Calculated properties

trigonal Zn6S5Se [P31m, trigonal] | mBEEF (remark: doubtful: it includes the strain energy of another functional's geometry) | formation energy -0.86 eV per atom
monoclinic CdCu2SiTeS3 [Cm, monoclinic], conduction-band electrons | HSE06 + SOC | highest power factor over relaxation time (with a coefficient of at least 100 microvolt per K, 300 K) 1.8 ×10¹⁰ W/(m K² s) | highest power factor over relaxation time (with a coefficient of at least 100 microvolt per K, 600 K) 6.4 ×10¹⁰ W/(m K² s) | highest power factor over relaxation time (with a coefficient of at least 100 microvolt per K, 900 K) 19 ×10¹⁰ W/(m K² s)
rhombohedral TiZrPb2O6 [R3m, rhombohedral], Co at the Ti position | r²SCAN with HSE06 band edges (remark: further charges may be stable) | transition level above valence band (+1/0) 0.53 eV | transition level below conduction band (+1/0) 3.35 eV | transition level above valence band (0/-1) 0.88 eV | transition level below conduction band (0/-1) 3.01 eV | transition level above valence band (-1/-2) 1.99 eV | transition level below conduction band (-1/-2) 1.90 eV
MnSc2SnO6 [R3] | r²SCAN+U and HSE06 (remark: signs depend on the cell's orientation) | piezoelectric stress coefficient (e11) -0.09 C/m² | piezoelectric stress coefficient (e14) 0.14 C/m² | piezoelectric stress coefficient (e15) 0.10 C/m² | piezoelectric stress coefficient (e22) 0.04 C/m² | piezoelectric stress coefficient (e31) -0.26 C/m² | piezoelectric stress coefficient (e33) -0.03 C/m²
Ag2HgGeTe4 [I-42m], +1.5% biaxial strain in the (100) plane | DFT-r2SCAN | lowest optical phonon at the zone centre (negative if imaginary) 22.30 cm⁻¹
tetragonal Tl2MnSiPo4 [I-42m, tetragonal] | r²SCAN+rVV10 | sizes of spin moments (with spin-orbit coupling, Mn) 4.41 μB
tetragonal MoHf5Si4 [P4/m, tetragonal] | DFT-r2SCAN | states at Fermi level with spin-orbit coupling 0.38 per eV per atom
orthorhombic AgNiCa [Imma, orthorhombic] | DFT-r2SCAN | absorption of a small sphere in water (400 to 700 nm) 21 μm²/μm³ | absorption of a small sphere in water (700 to 1350 nm) 5.3 μm²/μm³
tetragonal RhCoTiSc [P4mm, tetragonal] | r²SCAN + SOC | orbital moments (spins along c, Sc) -0.004 μB | orbital moments (spins along c, Ti) -0.004 μB | orbital moments (spins along c, Co) 0.041 μB | orbital moments (spins along c, Rh) 0.002 μB
monoclinic SnPtY2 [P21/m, monoclinic] | DFT-r2SCAN | interband ε2 (0.5 eV) 31 | interband ε2 (0.75 eV) 23 | interband ε2 (1 eV) 30 | interband ε2 (1.25 eV) 30 | interband ε2 (1.5 eV) 25 | interband ε2 (2 eV) 18
rhombohedral HfZnO3 [R-3, rhombohedral] | PBEsol0 | bulk modulus 182 GPa
orthorhombic Cu2SiO3 [Cmc21, orthorhombic], hole carriers | HSE06 + SOC | highest power factor over relaxation time (with a coefficient of at least 100 microvolt per K, 300 K) 11 ×10¹⁰ W/(m K² s)
tetragonal AlIr2Ta2Sb [I-42d, tetragonal] | DFT-PBEsol | calculated smallest direct gap 0.535 eV
orthorhombic PtV [Cmmm, orthorhombic] | HISS | lowest optical phonon at the zone centre (negative if imaginary) 16.48 cm⁻¹
Al0.625Ga0.375As0.6875P0.3125/InGaP (56.25% In) heterojunction grown on GaAs(001) | HSE06 + SOC | electron barrier from the first layer into the second -0.057 eV | hole barrier from the first layer into the second -0.010 eV | calculated first layer's gap 1.903 eV | calculated second layer's gap 1.835 eV
Fm-3m SrO(100)/P63/mmc BN(0001) heterojunction | r²SCAN+rVV10 with HSE06 band edges | valence offset (film less substrate) 2.17 eV | conduction offset (film less substrate) 1.42 eV
monoclinic Ba6Te5Se [C2/m, monoclinic], hole carriers | r²SCAN + SOC | Seebeck coefficient at 900 K (doping 1e+18 per cm³) 658 μV/K | Seebeck coefficient at 900 K (doping 1e+19 per cm³) 460 μV/K | Seebeck coefficient at 900 K (doping 1e+20 per cm³) 268 μV/K | Seebeck coefficient at 900 K (doping 1e+21 per cm³) 107 μV/K
orthorhombic Au2InSb [Pmmm, orthorhombic] | DFT-PBEsol | lowest optical phonon at the zone centre (negative if imaginary) 22.63 cm⁻¹
orthorhombic MoCu2O4 [Fddd, orthorhombic] | r²SCANh | calculated band gap 2.34 eV
tetragonal Ga2Ru3Zr [P4/mmm, tetragonal] | DFT-r2SCAN | permittivity at 633 nm (ε1) 9.7 | permittivity at 633 nm (ε2) 16
CuPdIn [C2/m], on the lattice of PtPdIn | DFT (LDA) | density of states within about 0.2 eV of the Fermi level 0.393 states/eV per atom
monoclinic CeSr2I6 [C2/m, monoclinic] | r²SCAN+rVV10 | states at Fermi level with spin-orbit coupling 0.43 per eV per atom
tetragonal ZnCu4La2Ge3 [P-4m2, tetragonal] | DFT-r2SCAN | mean Bader charge (La) 1.54 e | mean Bader charge (Cu) -0.31 e | mean Bader charge (Zn) -0.03 e | mean Bader charge (Ge) -0.60 e
ZrGaSi [Cmcm] | DFT-r2SCAN | plasma frequency 4.78 eV | rms Fermi velocity 6.16 ×10⁵ m/s | resistivity times mean free path 14.5 ×10⁻¹⁶ Ω m² | lowest plasma frequency 3.84 eV | highest plasma frequency 5.21 eV | resistivity times mean free path along best axis 11.9 ×10⁻¹⁶ Ω m²
cubic Ni4TiSc [F-43m, cubic] | DFT-r2SCAN | volume 12.8 Å³ per atom
hexagonal Mo3CsSe3 [P63/m, hexagonal] | HSE06 + SOC | undoped Seebeck coefficient with scattering by density of states (300 K) -2 μV/K | undoped Seebeck coefficient with scattering by density of states (600 K) -5 μV/K | undoped Seebeck coefficient with scattering by density of states (900 K) -4 μV/K
orthorhombic Zn2MgS3 [Imm2, orthorhombic] | DFT-r2SCAN (remark: signs depend on the cell's orientation) | electrons' part of the Pockels coefficient (r13) 1.05 pm/V | electrons' part of the Pockels coefficient (r51) 1.07 pm/V | electrons' part of the Pockels coefficient (r23) -1.01 pm/V | electrons' part of the Pockels coefficient (r42) -1.01 pm/V | electrons' part of the Pockels coefficient (r33) 0.08 pm/V
rhombohedral CoTl3Na3Br8 [R-3m, rhombohedral] | r²SCAN+U+rVV10 shifted to the HSE06 gap | refractive index at 589 nm (across c) 1.93 | refractive index at 589 nm (along c) 2.05
Sr2CaBiO6 [P21/c] | DFT-r2SCAN | formation energy -2.24 eV per atom
monoclinic PtVSe3Te [Pm, monoclinic] | r²SCAN+D3(BJ) | formation energy -0.56 eV per atom
hexagonal CrFeBa2O5 [P-62m, hexagonal] | r²SCAN+U | largest atomic moment 3.64 μB | magnetisation 0.00 T | lead of parallel spins over the best other order -120 meV per magnetic atom
HP2-SiS2 [P21/c], neutral Si vacancy, site 4e at 0.37 0.13 0.0, Si-rich | DFT-r2SCAN | change of net moment 0.0 μB